Compound	Functional	Result
R-3m PtCoO2(0001) on Pnma BeAl2O4(010)	r²SCAN+rVV10	minimum interfacial distance 2.01 Å; interfacial dipole energy -0.119 eV
NiMnSb(100)/lead sulfide (100) junction	r²SCAN+rVV10	minimum interfacial distance 2.34 Å
calcium fluoride (111)/aluminum phosphate (0001) junction	r²SCAN+rVV10	minimum interfacial distance 1.69 Å
indium(110)/SiGe(110) junction, lattice match 2	r²SCAN+rVV10	minimum interfacial distance 2.63 Å; interfacial dipole energy -0.957 eV
trigonal silica(10-10)/gadolinium aluminate (001) junction	r²SCAN+rVV10	minimum interfacial distance 1.60 Å
PdCoO2(0001)/indium oxide (100) junction, lattice match 2	r²SCAN+rVV10	minimum interfacial distance 2.00 Å
indium(101)/hexagonal molybdenum ditelluride (0001) junction	r²SCAN+rVV10	minimum interfacial distance 3.35 Å; interfacial dipole energy -0.28 eV
palladium diarsenide (111)/zinc silicate (21-31) junction	r²SCAN+rVV10	minimum interfacial distance 1.85 Å; interfacial dipole energy -0.57 eV
SiC2N4(100)/tin(IV) fluoride (001) junction	r²SCAN+rVV10	minimum interfacial distance 1.59 Å
zirconium nitride (100)/copper indium telluride (001) junction	r²SCAN+rVV10	minimum interfacial distance 2.87 Å; interfacial dipole energy -3.38 eV
platinum silicide (100)/tetragonal zirconia(001) junction	r²SCAN+rVV10	minimum interfacial distance 1.68 Å; interfacial dipole energy 0.824 eV
tantalum arsenide (001)/tantalum(100) junction, lattice match 3	r²SCAN+rVV10	minimum interfacial distance 2.80 Å
tetrapalladium sulfide (110)/disilicon dinitride oxide (100) junction	r²SCAN+rVV10	minimum interfacial distance 2.09 Å
Fm-3m VN(100) on R-3m Sb2Te3(0001)	r²SCAN+rVV10	minimum interfacial distance 3.03 Å; interfacial dipole energy -0.604 eV
Mo3Al2C(110)/gallium arsenide (110) junction	r²SCAN+rVV10	minimum interfacial distance 2.47 Å; interfacial dipole energy -0.25 eV
Fm-3m Pt(100) on Fd-3m La2Sn2O7(100)	r²SCAN+rVV10	minimum interfacial distance 1.94 Å
trititanium aluminide (0001)/tellurium trioxide (0001) junction	r²SCAN+rVV10	minimum interfacial distance 1.63 Å; interfacial dipole energy -2.97 eV
gold(III) oxide (110)/germanium(110) junction, lattice match 2	r²SCAN+rVV10	minimum interfacial distance 1.78 Å
niobium arsenide (101)/RbSmS2(10-14) junction, lattice match 3	r²SCAN+rVV10	minimum interfacial distance 2.46 Å; interfacial dipole energy 1.81 eV
silver(111)/monoclinic HZO(102) [ferroelectric hafnia (210)] junction	r²SCAN+rVV10	minimum interfacial distance 2.40 Å; interfacial dipole energy 0.425 eV
tantalum nitride (11-20) [P-62m]/barium zirconate (100) junction	r²SCAN+rVV10	minimum interfacial distance 1.85 Å
ditantalum nitride (0001)/CuBSe2(103) junction	r²SCAN+rVV10	minimum interfacial distance 2.10 Å; interfacial dipole energy -0.34 eV
tantalum dioxide (110)/hexagonal cadmium sulfide (10-10) junction	r²SCAN+rVV10	minimum interfacial distance 2.24 Å; interfacial dipole energy 0.379 eV
copper dialuminide (211)/CuPN2(110) junction	r²SCAN+rVV10	minimum interfacial distance 1.84 Å; interfacial dipole energy -1.03 eV